tetragonal Ga3NiCa in No. 107 by r²SCAN -> total magnetic moment 0.00 μB per formula unit